## TbNiP2 (space group I-4m2)
r²SCAN results
remark: 4f moments left out
magnetic moment per formula unit: 0.00 μB

## RaAcIn2 (space group #123)
r²SCAN results
magnetic moment per formula unit: 0.00 μB

## PbSb2O6-type calcium metaantimonate (space group #162)
r2SCAN+rVV10 results
magnetic moment per formula unit: 0.00 μB

## spinel cadmium chromium sulfide (space group #227)
DFT-LDA results
remark: in its own antiferromagnetic order
magnetic moment per formula unit: 0.00 μB

## Lu2YFe (space group #62)
GGA-PBE results
magnetic moment per formula unit: 0.00 μB

## RbSc2Ti3N6 (space group #194)
r²SCAN results
magnetic moment per formula unit: 0.00 μB

## BaBi3Fe3TiO12 (space group #1)
r²SCAN results
remark: the magnetic order is undecided
magnetic moment per formula unit: 5.0 μB

## Fe7Co (space group #166)
GGA-PBEsol results
magnetic moment per formula unit: 17.59 μB

## TiNbO4 (space group #119)
SCAN results
magnetic moment per formula unit: 0.66 μB

## CrSnSe2 (space group #139)
r²SCAN results
magnetic moment per formula unit: 0.00 μB

## Co2NiSiO4 (space group #42)
OFR2 results
remark: another spin order may be lower
magnetic moment per formula unit: 6.0 μB

## V4Mn3Os (space group #47)
OFR2 results
magnetic moment per formula unit: 0.00 μB